Simulation summary

Q: What does r2SCAN meta-GGA give for Zr10In3Sb3 (P-62m)?
A: The unit-cell volume (16 atoms) is 362.9 Å³ and the volume per atom is 22.68 Å³.

Q: What does r2SCAN meta-GGA give for NaAlGe2O6 (R3)?
A: The volume of the conventional unit cell (hexagonal axes, Z = 3) is 285.6 Å³.

Task: estimate the PET-OMat-S (machine-learned potential) result for ordered Si1.5Sn0.5C (P3m1).
Answer: unit cell volume 95.53 Å³ and number of atoms in the cell 6

Q: What does r2SCAN meta-GGA give for Sc2RhPtIn4 (Amm2)?
A: The volume of the unit cell (16 atoms) is 327.0 Å³ and the volume per atom is 20.44 Å³.